We ran DFT-r2SCAN on orthorhombic SnSr<sub>2</sub>BaO<sub>5</sub> (Immm) and found that its mean Ba Bader volume is 25.1 Å³, its mean Sr Bader volume is 17.0 Å³, its mean Sn Bader volume is 9.6 Å³ and its mean O Bader volume is 15.3 Å³.
When Fm-3m K2S(110) on Pnma Ca2Si(011) is calculated with r2SCAN+rVV10, the separation work is 0.872 J/m2, the shortest film–substrate distance is 2.84 angstrom and the interfacial dipole is -1.08 eV.
We ran DFT-HSE06 on substitutional Br on the Se site in pyrite-type ruthenium diselenide and found that its (+/0) CTL above the VBM is 1.25 eV and its donor ionization energy (+/0) is 0.01 eV.
We ran DFT-r2SCAN on rhombohedral BaZrO<sub>3</sub> (BZO) (R-3c) and found that its clamped-ion dielectric permittivity ε(∞) is 4.48, its ε<sub>0</sub> − ε<sub>∞</sub> is 48.8, its refractive index (RI) is 2.12, its Δn is 0.001, its reflectance in the transparent region below the gap is 0.129 and its high-frequency polarizability α<sub>∞</sub> is 9.54 Å³ per formula unit. When BaZrO3 (Pm-3m) is measured, the electronic permittivity is 4.